With r2SCAN+D3(BJ), we obtain for monoclinic Ca$_{2}$PbBr$_{6}$ (C2/m, No. 12) a shortest Br–neighbor distance in the first coordination shell of 2.897 Å and a first-shell Br bond distance (max.) of 3.036 Å.